Q: What does DFT-r2SCAN give for Ir6LaGe3Si (P-6m2)?
A: The 5d-projected local density of states at the Fermi level per eV per lanthanum atom is 0.21, the 4f-projected local density of states at the Fermi level per eV per lanthanum atom is 0.046, the 5d-projected local density of states at the Fermi level per eV per iridium atom is 0.45, the 4s-projected local density of states at the Fermi level per eV per germanium atom is 0.023, the 4p-projected local density of states at the Fermi level per eV per germanium atom is 0.10 and the 3p-projected local density of states at the Fermi level per eV per silicon atom is 0.11.

Q: What does r²SCAN+U give for FeNiZnLaO6 (Cm)?
A: The 5d-projected local density of states at the Fermi level per eV per lanthanum atom is 0.002, the 4f-projected local density of states at the Fermi level per eV per lanthanum atom is 0.002, the 3d-projected local density of states at the Fermi level per eV per zinc atom is 0.002, the 3d-projected local density of states at the Fermi level per eV per nickel atom is 0.039, the 3d-projected local density of states at the Fermi level per eV per iron atom is 0.063 and the 2p-projected local density of states at the Fermi level per eV per oxygen atom is 0.046.

Task: estimate the DFT-r2SCAN result for Zr13S24 (P-1).
Answer: 4d-projected local density of states at the Fermi level per eV per zirconium atom 0.73 and 3p-projected local density of states at the Fermi level per eV per sulfur atom 0.093

Q: What does r²SCAN+rVV10 give for PtNiS4 (C2/m)?
A: The 3d-projected local density of states at the Fermi level per eV per nickel atom is 0.40, the 5d-projected local density of states at the Fermi level per eV per platinum atom is 0.046 and the 3p-projected local density of states at the Fermi level per eV per sulfur atom is 0.23.

Task: estimate the DFT-r2SCAN result for PdCaSr (P2_1/c).
Answer: 4d-projected local density of states at the Fermi level per eV per strontium atom 0.43, 3d-projected local density of states at the Fermi level per eV per calcium atom 0.39 and 4d-projected local density of states at the Fermi level per eV per palladium atom 0.083

Task: estimate the DFT-r2SCAN result for AlZnTiSc (I-4m2).
Answer: 3d-projected local density of states at the Fermi level per eV per scandium atom 0.46, 3d-projected local density of states at the Fermi level per eV per titanium atom 0.62, 3d-projected local density of states at the Fermi level per eV per zinc atom 0.009 and 3p-projected local density of states at the Fermi level per eV per aluminum atom 0.18

Q: What does DFT-r2SCAN give for C14 Laves phase Os2Dy?
A: The 5d-projected local density of states at the Fermi level per eV per dysprosium atom is 0.41 and the 5d-projected local density of states at the Fermi level per eV per osmium atom is 1.18.

Q: What does DFT-r2SCAN give for Bi2WHf6 (P-62m)?
A: The 5d-projected local density of states at the Fermi level per eV per hafnium atom is 0.67, the 5d-projected local density of states at the Fermi level per eV per tungsten atom is 0.51, the 6s-projected local density of states at the Fermi level per eV per bismuth atom is 0.004 and the 6p-projected local density of states at the Fermi level per eV per bismuth atom is 0.074.

Task: estimate the DFT-r2SCAN result for Hf3Pt4Zn2 (C2/m).
Answer: 5d-projected local density of states at the Fermi level per eV per hafnium atom 0.80, 5d-projected local density of states at the Fermi level per eV per platinum atom 0.21 and 3d-projected local density of states at the Fermi level per eV per zinc atom 0.008

Q: What does DFT-r2SCAN give for SnAuPd6 (C2/m)?
A: The 4d-projected local density of states at the Fermi level per eV per palladium atom is 0.56, the 5d-projected local density of states at the Fermi level per eV per gold atom is 0.21, the 5s-projected local density of states at the Fermi level per eV per tin atom is 0.13 and the 5p-projected local density of states at the Fermi level per eV per tin atom is 0.31.

Q: What does DFT-r2SCAN give for PdFe4Ti (F-43m)?
A: The 3d-projected local density of states at the Fermi level per eV per titanium atom is 1.21, the 3d-projected local density of states at the Fermi level per eV per iron atom is 0.71 and the 4d-projected local density of states at the Fermi level per eV per palladium atom is 0.46.

Q: What does DFT-r2SCAN give for Mg5Pd2ZnIn2 (P4/mbm)?
A: The 4d-projected local density of states at the Fermi level per eV per palladium atom is 0.12, the 3d-projected local density of states at the Fermi level per eV per zinc atom is 0.004, the 5s-projected local density of states at the Fermi level per eV per indium atom is 0.073 and the 5p-projected local density of states at the Fermi level per eV per indium atom is 0.53.

Q: What does DFT-r2SCAN give for AuPd4Nb (C2/m)?
A: The 4d-projected local density of states at the Fermi level per eV per niobium atom is 1.89, the 4d-projected local density of states at the Fermi level per eV per palladium atom is 0.40 and the 5d-projected local density of states at the Fermi level per eV per gold atom is 0.25.

Q: What does DFT-r2SCAN give for Nb4AlC2 (Cmcm)?
A: The 4d-projected local density of states at the Fermi level per eV per niobium atom is 0.62, the 3p-projected local density of states at the Fermi level per eV per aluminum atom is 0.12 and the 2p-projected local density of states at the Fermi level per eV per carbon atom is 0.083.

Q: What does DFT-r2SCAN give for RhLaGeSi2 (I4mm)?
A: The 5d-projected local density of states at the Fermi level per eV per lanthanum atom is 0.28, the 4f-projected local density of states at the Fermi level per eV per lanthanum atom is 0.11, the 4d-projected local density of states at the Fermi level per eV per rhodium atom is 0.29, the 4s-projected local density of states at the Fermi level per eV per germanium atom is 0.015, the 4p-projected local density of states at the Fermi level per eV per germanium atom is 0.35 and the 3p-projected local density of states at the Fermi level per eV per silicon atom is 0.18.

Task: estimate the DFT-r2SCAN result for Ga2NiMg2 (C2/m).
Answer: 3d-projected local density of states at the Fermi level per eV per nickel atom 0.38, 4s-projected local density of states at the Fermi level per eV per gallium atom 0.059 and 4p-projected local density of states at the Fermi level per eV per gallium atom 0.48